First-principles data

* PdPbS4 (#12): r²SCAN+D3(BJ) cell volume V 251.9 Å³, number of atoms in the cell 12
* MgLaY (#107): DFT (PBEsol) unit cell volume 179.7 Å³, number of atoms in the cell 6
* Ba2AlBiO6 (#225): hybrid DFT (HSE06) cell volume 531.4 Å³, number of atoms in the cell 40
* Mo3C2 (#164): DFT (r2SCAN) cell volume 57.95 Å³, number of atoms in the cell 5
* C4H9N5 (#15): PET-MAD-S 1.6+D3(BJ) (machine-learned potential) volume of the unit cell (144 atoms) 1233 Å³
* MgZn3Si4N8 (#1): PET-OMat-S (machine-learned potential) volume of the conventional unit cell 170.3 Å³, number of formula units Z 1
* Zn5CdGeO8 (#71): MACE-MPA-0 (machine-learned potential) unit cell volume 338.6 Å³, number of atoms in the cell 30
* TiO2 (#152): DFT (PBEsol) volume of the unit cell (Z = 3) 177.2 Å³, volume per atom 19.69 Å³
* AgSe (#216): MS2 unit cell volume 202.5 Å³, number of formula units Z 4
* TaS2 (#136): hybrid DFT (HSE06) unit cell volume (6 atoms) 120.0 Å³, volume per atom 20.01 Å³
* Nb2TeSe8 (#97): r²SCAN+rVV10 unit-cell volume 1156 Å³, number of atoms in the cell 44, volume per atom 26.27 Å³
* Ga2Sn2O5 (#14): r²SCAN+rVV10 unit cell volume (72 atoms) 955.4 Å³